Simulation summary

We ran r2SCAN+U on Mn2AlO2F3 [No. 8] and found that its conventional cell volume (Z = 16) is 1499 Å³. We ran hybrid DFT (HSE06) on Au2CdSiSeTe3 [No. 8] and found that its unit cell volume (Z = 2) is 470.5 Å³. When YBe2F7 [No. 74] is calculated with DFT-PBE, the cell volume V (Z = 4) is 1072 Å³ and the volume per atom is 26.79 Å³. When CaAl2Si2 [No. 99] is calculated with DFT-PBEsol, the unit-cell volume (5 atoms) is 116.9 Å³. We ran CHGNet 0.3.0 (machine-learned potential) on In3ScN4 [No. 6] and found that its unit cell volume (8 atoms) is 126.4 Å³ and its volume per atom is 15.80 Å³. When SbVSe4 [P2/m] is calculated with PBE+D3(BJ), the cell volume (Z = 1) is 134.7 Å³. We ran SevenNet-l3i5 (machine-learned potential) on SrAl2Ge2O8 [No. 147] and found that its unit cell volume is 196.4 Å³ and its number of formula units Z is 1. We ran HSE12s+SOC on PtGe2 [No. 225] and found that its volume of the unit cell (12 atoms) is 215.0 Å³. When PbCO3 [No. 59] is calculated with rev-vdW-DF2, the cell volume V (Z = 2) is 123.6 Å³. When I-Cu2WS4 is calculated with DFT (r2SCAN), the unit cell volume (Z = 2) is 311.1 Å³. We ran SevenNet-l3i5 (machine-learned potential) on Cu2WO4 [No. 227] and found that its conventional cell volume is 674.3 Å³ and its number of atoms in the cell is 56. When HfZr2Au2NiAl3 [No. 38] is calculated with DFT-PBEsol, the cell volume V is 310.2 Å³ and the number of formula units Z is 2.